DFT results

Compound & Space group & System & Method & Result \\
\hline
Ca2Pt2P & C2/c & - & r²SCAN & L* 71; CIELAB a* 0.00; CIE b* 1; C* value in CIELAB color space 1 \\
β-CdP$_2$ & P4$_3$2$_1$2 & N-on-P substitution, 8b site (0.02, 0.02, 0.63) & r2SCAN with HSE06 band edges & (+1/0) donor level above the valence band 0.12 eV; (+1/0) donor level below the conduction band 2.03 eV \\
PbHgMnO4 & Imma & - & HSE06 & calculated band gap 0.00 eV \\
film of rhombohedral GeTe(11-20) on CdSnP$_2$(101) & - & - & r2SCAN+rVV10 & separation work 0.868 J m-2; minimum interfacial distance 2.39 Å; interface dipole 0.792 eV \\
film of Nb$_3$Ge(110) on Na$_2$S(110), lattice match 2 & - & - & r2SCAN+rVV10 & minimum interfacial distance 2.50 Å; interface dipole 1.57 eV \\
(10-10) rhombohedral Li$_8$TaNb$_7$O$_{24}$ surface & R3 & top layer 4 O, then Li$_4$Nb$_4$O$_4$, from the bulk band edges & r²SCAN & valence band maximum below the vacuum level 8.32 eV \\
chromium jarosite (KCr$_3$(SO$_4$)$_2$(OH)$_6$) & - & - & r2SCAN+U & phonon cutoff frequency 3655 1/cm; highest Γ-point LO phonon wavenumber 3655 1/cm; phonon band center 751 1/cm; Θ$_D$ from the first moment of the phonon DOS 1442 K; maximum phonon gap 2357 1/cm; zero-point vibrational energy 139.7 meV atom⁻¹ \\
trigonal NiIn$_2$Te$_4$ & P-3m1 & - & r2SCAN+rVV10 & K$_0$ 29 GPa \\
V4Co5Sb5 & I-4 & (110) surface, ending in Sb over Co, from the bulk band edges & HSE06 & conduction band minimum below the vacuum level 3.67 eV \\
monoclinic Sm$_2$(CN$_2$)$_3$ & C2/m & negative charge carriers (e⁻) & HSE06 & peak relaxation-time-normalized power factor at 300 K 15 ×10¹⁰ W/(m K² s); peak relaxation-time-normalized power factor at 600 K 28 ×10¹⁰ W/(m K² s); peak relaxation-time-normalized power factor at 900 K 39 ×10¹⁰ W/(m K² s) \\
film of LiI(100) on Pb$_2$ZrTiO$_6$(110) [perovskite (100)] & - & - & r2SCAN+rVV10 & separation work 0.898 J m-2; minimum interfacial distance 2.00 Å; interface dipole 0.909 eV \\
MgAu5Zn & P4/mmm & - & r²SCAN & ħω_p 7.66 eV; RMS Fermi velocity 11.4 ×10⁵ m/s; figure of merit ρ$_{0λ}$ 9.98 ×10⁻¹⁶ Ω m²; min. plasma freq. 7.14 eV; largest intraband plasma frequency 7.90 eV; resistivity × MFP along the best axis 9.26 ×10⁻¹⁶ Ω m² \\